First-principles data

- CdZn2SeTe2 (Imm2, No. 44): DFT-r2SCAN atomic volume 28.6 Å³ per atom
- Rb4TlNi3F12 (Im-3m): r²SCAN+U atomic volume 15.1 Å³ per atom
- TiMnCo4Zn2 (P4/mmm): DFT-PBEsol atomic volume 11.3 Å³ per atom
- Cu5Sn (R32): PET-OMat-S (machine-learned potential) atomic volume 13.6 Å³ per atom
- Cs2Pb2Po(CO3)F2 (P3m1, No. 156): DFT-r2SCAN atomic volume 24.6 Å³ per atom
- NbW4Mo (C2/m, No. 12): DFT-HSE06 atomic volume 16.0 Å³ per atom
- NbVPd8 (Cmmm, No. 65): DFT-HSE06 atomic volume 14.9 Å³ per atom
- Li6TaNbO8 (P-1, No. 2): DFT-PBEsol atomic volume 9.2 Å³ per atom